Computed values

compound, space group, system, experimental value, method, result
MnNi2, "I4/mmm, tetragonal", -, -, r²SCAN, ρ 8.43 g cm⁻³; energy relative to competing phases 110 meV/atom; E_coh per atom 4.30 eV atom⁻¹; DOS at EF 0.83 per eV per atom
TiNiGe, "P-62m, hexagonal", -, "TiNiGe (NiTiSi type, Pnma): density 7.11 g/cm³ (293 K, X-ray density, X-ray diffraction)", r²SCAN, ρ 7.240 g cm⁻³; mean distance to the closest neighbouring atom 2.459 angstrom; unit-cell parameter a 6.208 angstrom; lattice parameter c 3.695 angstrom; avg. NN distance at the Ni site (4 neighbors) 2.392 angstrom
Cu11Zn13, Pmm2, no spin, -, r²SCAN, ρ 8.54 g cm⁻³; E_coh per atom 2.68 eV atom⁻¹; DOS at EF 0.26 per eV per atom
ZnSe, "P63/mmc, hexagonal", -, ZnSe (F-43m): density 5.266 g/cm³, r2SCAN+D3(BJ), ρ 6.436 g cm⁻³; mean distance to the closest neighbouring atom 2.651 angstrom; unit-cell parameter a 3.756 angstrom; lattice parameter c 6.096 angstrom; shortest distance between zinc and a neighbouring atom 2.651 angstrom